Calculated properties

KTaTe3 (No. 194) | DFT (r2SCAN) | density: 5.77 g/cm^3 | E_compound − E_competing phases: 37 meV/atom | cohesive energy Ec: 3.77 eV per atom | N(EF): 0.34 per eV per atom